Computed values

With HSE, we obtain for AgCu₂BiSe₄ in I4̄2m a unit cell volume of 402.4 Å³, a number of formula units Z of 2 and a volume per atom of 25.15 Å³.
With r²SCAN, we obtain for ordered AlAs₀.₂₅P₀.₇₅ in P4̄3m a volume of the unit cell of 168.4 Å³ and a number of atoms in the cell of 8.
With MS0, we obtain for Al4N3P in R3m a unit-cell volume (hexagonal axes) of 299.1 Å³ and a number of formula units Z of 3.
Calculations on Zr₂AuGa₃ in R3̄m with r²SCAN yield a unit cell volume (hexagonal axes, Z = 3) of 313.6 Å³ and a volume per atom of 17.42 Å³.
Calculations on UIrAl in P6̄2m with MACE-MPA-0 (machine-learned potential) yield a cell volume (Z = 3) of 167.5 Å³ and a volume per atom of 18.61 Å³.
With GGA-PBE, we obtain for K2Hg(CN)4 in Fd-3m a unit cell volume of 2202 Å³ and a number of atoms in the cell of 88.
Calculations on FeSnWO₆ in C2/c with r2SCAN+U yield a cell volume of 405.7 Å³ and a number of formula units Z of 4.
Calculations on Sc2InGa3N6 in Pm with MACE-MPA-0 (machine-learned potential) yield a conventional cell volume (Z = 1) of 130.7 Å³.